Simulation summary

formula  space group  system  method  remark  result
Zr3Zn2O  P4132  interstitial N  DFT-r2SCAN  -  effective volume of one added nitrogen atom 11.3 Å³; change in total magnetic moment of the cell on adding one N atom -1.23 μB
Hf3C2O  #12  interstitial nitrogen  DFT-r2SCAN  with one O atom pushed out of its site  effective volume of one added nitrogen atom 10.6 Å³